DD-RSH-CAM predicts that O vacancy in Nb2O5 (P1) (site 1a at 0.86 0.31 0.41) (remark: further charges may be stable) has a double donor level (+2/+1) above E_v of 2.84 eV and a double donor level (+2/+1) below E_c of 1.18 eV.

HSE06 gives Cl on O's site in MgSe2O5 (Pbcn) (site 4c at 0 0.43 0.25) (remark: further charges may be stable) a donor level (+1/0) above E_v of 2.52 eV, a donor level (+1/0) below E_c of 1.87 eV, an acceptor level (0/-1) above E_v of 2.60 eV and an acceptor level (0/-1) below E_c of 1.79 eV.

r2SCAN with HSE06 band edges gives interstitial Si in ZrSi₂O₆ (C2/c) a transition level (+4/+2) above E_v of 2.75 eV, a transition level (+4/+2) below E_c of 4.04 eV, a double donor level (+2/+1) above E_v of 4.32 eV, a double donor level (+2/+1) below E_c of 2.46 eV, a donor level (+1/0) above E_v of 4.74 eV and a donor level (+1/0) below E_c of 2.05 eV.

HSE06 gives a Sr dopant on an Ag site in Ag₂Ti₄O₉ (C2/m) (Wyck. 4i, x/a = 0.06, y/b = 0, z/c = 0.16) (remark: further charges may be stable) a donor level (+1/0) above E_v of 2.67 eV and a donor level (+1/0) below E_c of 0.51 eV.

PBE0 gives a pair made of a Sc vacancy and a H interstitial in bixbyite scandium(III) oxide (remark: the host may rearrange around v_Sc–H_i(+1)) a donor level (+1/0) above E_v of 1.85 eV.

r2SCAN with HSE06 band edges gives a C dopant on a N site in Li₄Ca₂MgSi₂N₆ (C2/m) (Wyck. 4i, x/a = 0.38, y/b = 0, z/c = 0.69) a donor level (+1/0) above E_v of 0.47 eV, a donor level (+1/0) below E_c of 4.11 eV, an acceptor level (0/-1) above E_v of 1.62 eV and an acceptor level (0/-1) below E_c of 2.97 eV.

DD-RSH-CAM gives a Br dopant on a Se site in Sr₂Si₂Se₅ (P2₁/c) (Wyck. 4e, frac. coords [0.33, 0.51, 0.29]) (remark: further charges may be stable) a transition level (+1/-1) above E_v of 2.79 eV and a transition level (+1/-1) below E_c of 0.47 eV.

HSE06 predicts that an Al vacancy in ScAlN₂ (Pmc2₁) has a transition level (+3/+1) above E_v of 1.02 eV, a transition level (+3/+1) below E_c of 3.21 eV, a donor level (+1/0) above E_v of 1.41 eV, a donor level (+1/0) below E_c of 2.81 eV, a triple acceptor level (-2/-3) above E_v of 1.94 eV and a triple acceptor level (-2/-3) below E_c of 2.28 eV.